Within r²SCAN + SOC, electrons in SrAg2GeS4 in I222 (remark: The undoped crystal's own electrons and holes change the coefficient by 10 μV/K or more up to 10¹⁸ per cm³ at 900 K, and the second set's often at heavier doping and lower temperature too. Those values hang on the gap, and on giving electrons and holes the same relaxation time. r2SCAN usually makes a gap too narrow. HSE06 gives these bands a gap of 1.41 eV) is found to have a highest power factor over relaxation time (with a coefficient of at least 100 microvolt per K, 300 K) of 2.4 ×10¹⁰ W/(m K² s), a highest power factor over relaxation time (with a coefficient of at least 100 microvolt per K, 600 K) of 12 ×10¹⁰ W/(m K² s) and a highest power factor over relaxation time (with a coefficient of at least 100 microvolt per K, 900 K) of 28 ×10¹⁰ W/(m K² s).
Within r²SCAN + SOC, electrons in Ba2MgP2 in Ibam, No. 72 (remark: The undoped crystal's own electrons and holes change the coefficient by 10 μV/K or more up to 10¹⁸ per cm³ at 900 K, and the second set's often at heavier doping and lower temperature too. Those values hang on the gap, and on giving electrons and holes the same relaxation time. r2SCAN usually makes a gap too narrow. HSE06 gives these bands a gap of 1.27 eV) is found to have a highest power factor over relaxation time (300 K) of 6.3 ×10¹⁰ W/(m K² s), a highest power factor over relaxation time (600 K) of 21 ×10¹⁰ W/(m K² s) and a highest power factor over relaxation time (900 K) of 38 ×10¹⁰ W/(m K² s).
Holes in strontium peroxide in Pnma, No. 62 was studied in r²SCAN + SOC, where its highest power factor over relaxation time (300 K) equals 33 ×10¹⁰ W/(m K² s), its highest power factor over relaxation time (600 K) equals 63 ×10¹⁰ W/(m K² s) and its highest power factor over relaxation time (900 K) equals 73 ×10¹⁰ W/(m K² s).
Within HSE06 + SOC, electrons in BeO in P42/mnm is found to have a highest power factor over relaxation time (300 K) of 3.2 ×10¹⁰ W/(m K² s), a highest power factor over relaxation time (600 K) of 8.7 ×10¹⁰ W/(m K² s) and a highest power factor over relaxation time (900 K) of 16 ×10¹⁰ W/(m K² s).
Within r²SCAN + SOC, holes in Ba4BiInO8 in Cmmm, No. 65 is found to have a highest power factor over relaxation time (300 K) of 11 ×10¹⁰ W/(m K² s), a highest power factor over relaxation time (600 K) of 19 ×10¹⁰ W/(m K² s) and a highest power factor over relaxation time (900 K) of 23 ×10¹⁰ W/(m K² s).
Electrons in NaI·2H2O in P-1, No. 2 was studied in r²SCAN + SOC, where its highest power factor over relaxation time (300 K) equals 2.6 ×10¹⁰ W/(m K² s), its highest power factor over relaxation time (600 K) equals 7.1 ×10¹⁰ W/(m K² s) and its highest power factor over relaxation time (900 K) equals 13 ×10¹⁰ W/(m K² s).
Holes in Li2SnF6 in P42/mnm was studied in HSE06 + SOC, where its highest power factor over relaxation time (300 K) equals 6.0 ×10¹⁰ W/(m K² s), its highest power factor over relaxation time (600 K) equals 13 ×10¹⁰ W/(m K² s) and its highest power factor over relaxation time (900 K) equals 16 ×10¹⁰ W/(m K² s).
Electrons in Ag2InBS4 in I-4, No. 82 was studied in r²SCAN + SOC, where its highest power factor over relaxation time (300 K) equals 1.8 ×10¹⁰ W/(m K² s), its highest power factor over relaxation time (600 K) equals 4.8 ×10¹⁰ W/(m K² s) and its highest power factor over relaxation time (900 K) equals 8.5 ×10¹⁰ W/(m K² s).